{"compound": "Ti6Al2O", "space_group": "P-3m1, #164", "method": "r2SCAN meta-GGA", "conventional cell volume (Z = 1) [Å³]": 135.5, "volume per atom [Å³]": 15.05}
{"compound": "Au4Zn2AlSn", "space_group": "R-3m, #166", "method": "r2SCAN meta-GGA", "conventional cell volume (hexagonal axes) [Å³]": 430.8, "number of formula units Z": 3}
{"compound": "Hg5S2Se2Te", "space_group": "Imm2, #44", "method": "DFT (PBEsol)", "conventional cell volume [Å³]": 569.1, "number of atoms in the cell": 20}
{"compound": "GaAlS2Se", "space_group": "Cm, #8", "method": "SG4", "conventional cell volume [Å³]": 222.8, "number of formula units Z": 2, "volume per atom [Å³]": 22.28}
{"compound": "Mg5Ir6Sn", "space_group": "Cmmm, #65", "method": "r2SCAN meta-GGA", "conventional cell volume (24 atoms) [Å³]": 361.0, "volume per atom [Å³]": 15.04}
{"compound": "dicopper sulfide", "space_group": "P4_32_12, #96", "method": "r2SCAN meta-GGA", "conventional cell volume [Å³]": 174.7, "number of formula units Z": 4}
{"compound": "HgAlO2", "space_group": "R-3m", "method": "DFT (PBEsol)", "conventional cell volume (hexagonal axes, 12 atoms) [Å³]": 138.9, "volume per atom [Å³]": 11.57}
{"compound": "Li3Rh6SiGe2", "space_group": "Immm", "method": "r2SCAN+rVV10", "conventional cell volume (24 atoms) [Å³]": 293.3, "volume per atom [Å³]": 12.22}
{"compound": "NbTiCN", "space_group": "P2/m, #10", "method": "r2SCAN meta-GGA", "conventional cell volume (8 atoms) [Å³]": 83.15, "volume per atom [Å³]": 10.39}
{"compound": "LaNi3Rh2", "space_group": "Cmmm, #65", "method": "MACE-MPA-0 (machine-learned potential)", "conventional cell volume (Z = 2) [Å³]": 190.8}
{"compound": "Ge3SiO8", "space_group": "P2/m", "method": "rigid-ion Morse (force field)", "conventional cell volume [Å³]": 109.6, "number of formula units Z": 1, "volume per atom [Å³]": 9.135}
{"compound": "WV2C2", "space_group": "R-3m, #166", "method": "r2SCAN meta-GGA", "conventional cell volume (hexagonal axes) [Å³]": 160.9, "number of formula units Z": 3, "volume per atom [Å³]": 10.73}